Computed values

TiSi₂O₆ (C2) | PET-MAD-S 1.6+D3(BJ) (machine-learned potential) | volume of the unit cell (18 atoms) 250.6 Å³
Cs₂AuAlI₆ (P4/mmm) | GGA-PBE | conventional cell volume 409.4 Å³ | number of formula units Z 1
TaTi3Si2Ge2 (Pmmm) | GGA-PBE | cell volume (Z = 1) 126.1 Å³
Pb₂HfO₆ (P4₂/mnm) | r²SCAN | volume of the unit cell 244.1 Å³ | number of formula units Z 2
TlGaSSe (P-6m2) | r²SCAN+rVV10 | conventional cell volume (Z = 2) 207.1 Å³
MgCd₂O₃ (P3m1) | CHGNet 0.3.0 (machine-learned potential) | cell volume V 93.12 Å³ | number of atoms in the cell 6
ZnTi₉S₁₆ (Pc) | r²SCAN | cell volume V (52 atoms) 968.8 Å³ | volume per atom 18.63 Å³
KZrPO₅ (C2/c) | SevenNet-l3i5 (machine-learned potential) | volume of the conventional unit cell (Z = 4) 456.5 Å³